We ran r2SCAN meta-GGA on Li2Ba2CeO5 [C2/m] and found that its volume of the conventional unit cell (Z = 2) is 301.0 Å³ and its volume per atom is 15.05 Å³.
We ran PET-OMAD-S (machine-learned potential) on lead hafnium oxide (PbHfO3) [#87] and found that its volume of the conventional unit cell (40 atoms) is 673.7 Å³.
We ran DFT (PBE) on PbCd5SeS4Te [#8] and found that its volume of the conventional unit cell is 721.0 Å³, its number of atoms in the cell is 24 and its volume per atom is 30.04 Å³.
We ran r2SCAN meta-GGA on cesium magnesium triiodide (CsMgI3) [#221] and found that its volume of the conventional unit cell (5 atoms) is 202.4 Å³ and its volume per atom is 40.48 Å³.
We ran DFT (PBEsol) on RbSiH3 [P21/m] and found that its volume of the conventional unit cell (Z = 2) is 171.7 Å³ and its volume per atom is 17.17 Å³.
We ran DFT (PBEsol) on Cd4MgS4Te [#44] and found that its volume of the conventional unit cell (20 atoms) is 519.8 Å³.
We ran r²SCAN+U on LaGd2AcCu2TiO10 [#4] and found that its volume of the conventional unit cell is 432.8 Å³ and its number of atoms in the cell is 34.
When cubic vanadium(III) nitride is calculated with r2SCAN meta-GGA, the volume of the conventional unit cell is 71.36 Å³, the number of formula units Z is 4 and the volume per atom is 8.920 Å³.